Calculated properties

When chalcopyrite AgGaS2 in I-42d is calculated with DFT-PBEsol, the unit-cell volume (16 atoms) is 334.8 Å³.